First-principles data

* hexagonal BaPd₃Sn₂ (P6mm): r2SCAN meta-GGA distance to the convex hull 42 meV per atom, cohesive energy 4.13 eV/atom, electronic density of states at the Fermi level N(E_F) 0.40 per eV per atom, bare Sommerfeld coefficient 5.70 mJ/(mol K²), density ρ 8.51 g/cm³, energy of formation including the spin-orbit interaction -0.652 eV/atom
* tetragonal V₅GaSi₂ (I4/mcm): r2SCAN meta-GGA distance to the convex hull 14 meV per atom, cohesive energy 4.94 eV/atom, electronic density of states at the Fermi level N(E_F) 0.76 per eV per atom, bare Sommerfeld coefficient 14.24 mJ/(mol K²), density ρ 5.94 g/cm³
* orthorhombic CoZnGa₄ (Ibam): r2SCAN meta-GGA distance to the convex hull 80 meV per atom, cohesive energy 2.97 eV/atom, electronic density of states at the Fermi level N(E_F) 0.23 per eV per atom, bare Sommerfeld coefficient 3.24 mJ/(mol K²), density ρ 6.72 g/cm³
* orthorhombic Cu₅AgAu₆ (Immm): r2SCAN meta-GGA distance to the convex hull 16 meV per atom, cohesive energy 3.62 eV/atom, electronic density of states at the Fermi level N(E_F) 0.29 per eV per atom, bare Sommerfeld coefficient 8.2 mJ/(mol K²), density ρ 14.81 g/cm³, energy of formation including the spin-orbit interaction -0.055 eV/atom